First-principles data

1. FrYSe2 (space group R-3m): PBEsol cell volume V (hexagonal axes) 383.8 Å³, number of formula units Z 3
2. NaHF2 (space group R-3m): PBEsol conventional cell volume (hexagonal axes) 145.2 Å³, number of formula units Z 3
3. CaCo2F6 (space group P-31m): r²SCAN+U unit-cell volume (Z = 1) 117.7 Å³
4. hexagonal Ni2In: LDA unit cell volume 78.51 Å³, number of atoms in the cell 6
5. YFeO3 (space group Pm-3m): PET-OMat-S (machine-learned potential) unit cell volume 57.91 Å³, number of formula units Z 1
6. AgZr6Sn (space group P-6m2): PBEsol unit cell volume 168.7 Å³, number of formula units Z 1
7. MgCuAlTe3 (space group Cm): PBEsol unit cell volume 346.9 Å³, number of atoms in the cell 12
8. Cs3RbCu2P2 (space group Pm): PBEsol unit cell volume 244.4 Å³, number of formula units Z 1, volume per atom 30.55 Å³
9. TbTlSe2 (space group R-3m): HISS volume of the conventional unit cell (hexagonal axes) 352.9 Å³, number of atoms in the cell 12, volume per atom 29.41 Å³
10. W4Cr (space group R-3m): PBE cell volume (hexagonal axes, Z = 3) 230.3 Å³, volume per atom 15.36 Å³
11. Y6UO12 (space group R-3): r2SCAN conventional cell volume (hexagonal axes) 803.0 Å³, number of formula units Z 3, volume per atom 14.09 Å³
12. YOF (space group P4/nmm): PBEsol volume of the unit cell (6 atoms) 68.64 Å³, volume per atom 11.44 Å³
13. MgHg6Se5Te2 (space group R3m): r2SCAN unit cell volume (hexagonal axes) 1296 Å³, number of atoms in the cell 42
14. Cu4Au2Al (space group I4/mmm): r2SCAN conventional cell volume (14 atoms) 205.8 Å³, volume per atom 14.70 Å³
15. δ2-MoN: PBEsol unit cell volume 39.08 Å³, number of atoms in the cell 4
16. InBNSb (space group R3m): LDA cell volume V (hexagonal axes) 202.5 Å³, number of formula units Z 3
17. HfWVN3 (space group Imm2): TM (remark: doubtful: it relaxed to a cell whose proportions differ from the given one's by over 8%) unit-cell volume (Z = 2) 123.6 Å³
18. Ag2NiF6 (space group I-4): r²SCAN+U unit cell volume 247.7 Å³, number of atoms in the cell 18
19. orthorhombic ZnSiN2: MS1 volume of the unit cell (16 atoms) 165.8 Å³
20. chalcopyrite MgSiAs2: r²SCAN+rVV10 conventional cell volume 371.0 Å³, number of atoms in the cell 16
21. Au3CuSn4 (space group C2/m): PET-MAD-S 1.6 (machine-learned potential) unit cell volume 350.4 Å³, number of atoms in the cell 16, volume per atom 21.90 Å³
22. Hg2CdSe2S (space group P3m1): r²SCAN+rVV10 unit cell volume (6 atoms) 165.8 Å³
23. wolframite InTaO4 (space group P2/c): r2SCAN cell volume (12 atoms) 145.9 Å³
24. Ba3O (space group P63/mcm): r²SCAN+rVV10 cell volume 340.5 Å³, number of formula units Z 2